## Sr2PtH6 [Cmce], at 300 K
DFT-r2SCAN results
phonon frequency at which cumulative κ_lat reaches 50% of the total: 44 cm⁻¹
phonon frequency at which cumulative κ_lat reaches 90% of the total: 136 cm⁻¹

## V4Mn3LaO12 [Im-3]
r²SCAN+U results
modulus of rigidity: 95 GPa
Young's modulus: 249 GPa

## RbI3 [Pnma]
r²SCAN+rVV10 shifted to the HSE06 gap results
computed energy difference ΔE (absorption onset minus band gap): 0.11 eV
photon energy at which the direct absorption coefficient reaches 10 μm⁻¹: 2.74 eV
direct absorption coefficient at 589 nm: 0.00 per μm
ideal solar cell efficiency for a 0.5 μm thick absorber with direct absorption only: 8.6 %

## InTl2ScCl6 [R3], uniaxial strain ε = +1.5% along [1-100]
DFT-HSE06 results
computed Eg: 3.7 eV

## KB21H18 [C2]
DFT-r2SCAN results
E_above_hull: 0.0 meV/atom
cohesive energy Ec: 4.52 eV per atom
volumetric mass density: 1.25 g cm⁻³

## YCoGa3 [Pnma]
DFT-r2SCAN results
4d orbital population per Y atom (occupied states): 2.1
DOS-weighted average of E − EF over occupied Y 4d states: -2.40 eV
3d orbital population per Co atom (occupied states): 8.0
DOS-weighted average of E − EF over occupied Co 3d states: -1.71 eV
4s orbital population per Ga atom (occupied states): 1.1
DOS-weighted average of E − EF over occupied Ga 4s states: -6.54 eV

## WTi2Zr [P4/mmm]
DFT-r2SCAN results
N(EF): 1.58 per eV per atom

## LuAgP2Se6 homobilayer
r²SCAN+rVV10 results
remark: this method failed a lab check: work of separation
work of adhesion (Wad): 0.255 J/m²

## Al4PAsSb2 [I-4]
DFT-PBEsol results
remark: without LO-TO splitting
top zone-centre optical mode: 398 cm⁻¹

## OsClF3 [P-1]
r²SCAN+rVV10 results
computed Eg: 1.2 eV

## AuSc [P2_1/m]
DFT-r2SCAN results
EFG Vzz (Sc): 0.91 ×10²¹ V/m²
EFG asymmetry parameter η at the Sc site: 0.52
magnitude of e²qQ/h at the Sc site: 4.84 MHz
highest Sc NQR frequency: 1.01 MHz

## Rb2CdSe2O6 [R-3m]
DFT-r2SCAN results
maximum phonon frequency: 814 cm⁻¹
highest LO phonon frequency at Γ: 814 cm⁻¹
phonon band centre: 288 cm⁻¹
Debye temperature from the mean lattice vibrational frequency: 553 K
largest frequency gap in the phonon band structure: 212 cm⁻¹
ZPVE: 53.6 meV/atom